Calculated properties

ordered AuGa0.5Al1.5 (space group P-4m2) | r2SCAN meta-GGA | energy above hull 5 meV/atom | cohesive energy 3.82 eV/atom | states at Fermi level 0.28 per eV per atom | unenhanced Sommerfeld coefficient 2.01 mJ/(mol K²) | density 8.30 g/cm³ | formation energy with spin-orbit coupling -0.457 eV/atom
HfTi3CN3 (space group Pm-3m) | PET-OMAD-S (machine-learned potential) | lowest optical phonon at the zone centre (negative if imaginary) 193.5 cm⁻¹ | mean linear thermal expansion coefficient at 300 K 6.670 10⁻⁶/K | mean Grüneisen parameter at 300 K 1.655 | heat capacity at constant pressure at 300 K 148.16 J/(mol K) | entropy at 298.15 K 127.44 J/(mol K)
KEuS2 (space group R-3m) | r2SCAN+rVV10 | energy above hull 20 meV/atom | cohesive energy 4.24 eV/atom | states at Fermi level 0.66 per eV per atom | unenhanced Sommerfeld coefficient 6.20 mJ/(mol K²) | density 3.94 g/cm³
Sc2Cu4Be3 (space group Fmmm) | r2SCAN meta-GGA | energy above hull 0.0 meV/atom | cohesive energy 4.13 eV/atom | states at Fermi level 0.51 per eV per atom | unenhanced Sommerfeld coefficient 10.80 mJ/(mol K²) | density 5.47 g/cm³
V3Rh2Pt (space group Imma) | r2SCAN meta-GGA | energy above hull 26 meV/atom | cohesive energy 5.59 eV/atom | states at Fermi level 0.79 per eV per atom | unenhanced Sommerfeld coefficient 11.16 mJ/(mol K²) | density 11.17 g/cm³ | formation energy with spin-orbit coupling -0.494 eV/atom
BaAgScTe3 (space group P2_1/m) | r2SCAN+rVV10 | isochoric heat capacity (50 K) 78.0 J/(mol K) | isochoric heat capacity (100 K) 121.8 J/(mol K) | isochoric heat capacity (200 K) 141.6 J/(mol K) | isochoric heat capacity (298 K) 145.8 J/(mol K) | isochoric heat capacity (600 K) 148.8 J/(mol K) | isochoric heat capacity (1000 K) 149.4 J/(mol K)
CuCdGaS3 (space group Cm) | r2SCAN meta-GGA | lowest optical phonon at the zone centre (negative if imaginary) 57.97 cm⁻¹ | mean linear thermal expansion coefficient at 300 K 7.609 10⁻⁶/K | mean Grüneisen parameter at 300 K 0.929 | heat capacity at constant pressure at 300 K 137.10 J/(mol K) | entropy at 298.15 K 194.58 J/(mol K)
La2Au3GaAl4 (space group P-4m2) | r2SCAN meta-GGA | energy above hull 0.0 meV/atom | cohesive energy 4.33 eV/atom | states at Fermi level 0.37 per eV per atom | unenhanced Sommerfeld coefficient 8.7 mJ/(mol K²) | density 8.41 g/cm³ | formation energy with spin-orbit coupling -0.828 eV/atom
La4PtTe3 (space group Cmmm) | r2SCAN+rVV10 | energy above hull 29 meV/atom | cohesive energy 5.48 eV/atom | states at Fermi level 0.65 per eV per atom | unenhanced Sommerfeld coefficient 12.32 mJ/(mol K²) | density 7.23 g/cm³ | formation energy with spin-orbit coupling -1.653 eV/atom
Co4PtNi (space group P6/mmm), 12 GPa | PBEsol+DMFT | electronic heat capacity coefficient γ 159.30 mJ/(mol K²)
Pd2InSn (space group Pmmn) | r2SCAN meta-GGA | energy above hull 46 meV/atom | cohesive energy 3.96 eV/atom | states at Fermi level 0.46 per eV per atom | unenhanced Sommerfeld coefficient 4.32 mJ/(mol K²) | density 9.19 g/cm³ | formation energy with spin-orbit coupling -0.489 eV/atom
NbPt2 (space group Immm) | r2SCAN meta-GGA | isochoric heat capacity (50 K) 26.4 J/(mol K) | isochoric heat capacity (100 K) 54.0 J/(mol K) | isochoric heat capacity (200 K) 68.4 J/(mol K) | isochoric heat capacity (298 K) 72.0 J/(mol K) | isochoric heat capacity (600 K) 74.1 J/(mol K) | isochoric heat capacity (1000 K) 74.7 J/(mol K)
KCo2Se2 (space group I4/mmm) | r2SCAN meta-GGA | vibrational entropy (50 K) 22.0 J/(mol K) | vibrational entropy (100 K) 67.0 J/(mol K) | vibrational entropy (200 K) 137.5 J/(mol K) | vibrational entropy (298 K) 184.0 J/(mol K) | vibrational entropy (600 K) 269.0 J/(mol K) | vibrational entropy (1000 K) 332.5 J/(mol K)
FeCoAs4 (space group P2/m) | r2SCAN+DMFT at 600 K with a fixed double counting | magnetic ions' share of the states at the poorer edge of the gap by DMFT, taken as 0 if there is no gap or a wide band sets it 0.00 % | electronic heat capacity coefficient by DMFT 11.70 mJ/(mol K²)
Cs2CaCdF6 (space group Fm-3m) | r2SCAN, quasi-harmonic to first order, at constant pressure, with the electrons' part, if any | heat capacity at constant pressure at 300 K by r2SCAN 234 J/(mol K)
Ca3GaAl3 (space group C2/m) | r2SCAN meta-GGA | energy above hull 56 meV/atom | cohesive energy 3.18 eV/atom | states at Fermi level 0.52 per eV per atom | unenhanced Sommerfeld coefficient 8.54 mJ/(mol K²) | density 2.53 g/cm³
Rb3Ag2PdF9 (space group P-3m1) | r2SCAN meta-GGA | energy above hull 0.0 meV/atom | cohesive energy 3.45 eV/atom | states at Fermi level 0.15 per eV per atom | unenhanced Sommerfeld coefficient 5.2 mJ/(mol K²) | density 5.06 g/cm³
tungsten(IV) telluride (WTe2) (space group Pmn2_1) | r2SCAN+rVV10 | energy above hull 0.0 meV/atom | cohesive energy 4.58 eV/atom | states at Fermi level 0.13 per eV per atom | unenhanced Sommerfeld coefficient 0.93 mJ/(mol K²) | density 9.23 g/cm³ | formation energy with spin-orbit coupling -0.097 eV/atom; vs experiment: density = 9.4 g/cm³, formation enthalpy = -38 kJ/mol (single crystal, 298.15 K, fluorine combustion calorimetry)
ScSbS3 (space group P2_1/m) | r2SCAN+rVV10 | isochoric heat capacity (50 K) 28.0 J/(mol K) | isochoric heat capacity (100 K) 68.0 J/(mol K) | isochoric heat capacity (200 K) 104.0 J/(mol K) | isochoric heat capacity (298 K) 114.5 J/(mol K) | isochoric heat capacity (600 K) 122.0 J/(mol K) | isochoric heat capacity (1000 K) 123.5 J/(mol K)
ZnRhF6 (space group P-31c) | r2SCAN meta-GGA | isochoric heat capacity (50 K) 31.2 J/(mol K) | isochoric heat capacity (100 K) 80.8 J/(mol K) | isochoric heat capacity (200 K) 140.8 J/(mol K) | isochoric heat capacity (298 K) 166.4 J/(mol K) | isochoric heat capacity (600 K) 189.6 J/(mol K) | isochoric heat capacity (1000 K) 196.0 J/(mol K)
1T-titanium(IV) selenide (TiSe2) | PBEsol+DMFT | electronic heat capacity coefficient γ 1.593 mJ/(mol K²)
Ca4IrZn (space group C2/c) | r2SCAN meta-GGA | energy above hull 24 meV/atom | cohesive energy 3.10 eV/atom | states at Fermi level 0.55 per eV per atom | unenhanced Sommerfeld coefficient 7.74 mJ/(mol K²) | density 4.00 g/cm³ | formation energy with spin-orbit coupling -0.269 eV/atom
BaSr2AlO (space group P4/mmm) | r2SCAN+rVV10 | energy above hull 58 meV/atom | cohesive energy 3.81 eV/atom | states at Fermi level 0.46 per eV per atom | unenhanced Sommerfeld coefficient 5.40 mJ/(mol K²) | density 4.08 g/cm³
Fe2Rh4Pt3 (space group P-1) | r2SCAN meta-GGA | energy above hull 77 meV/atom | cohesive energy 5.49 eV/atom | states at Fermi level 1.11 per eV per atom | unenhanced Sommerfeld coefficient 23.49 mJ/(mol K²) | density 14.55 g/cm³ | formation energy with spin-orbit coupling -0.137 eV/atom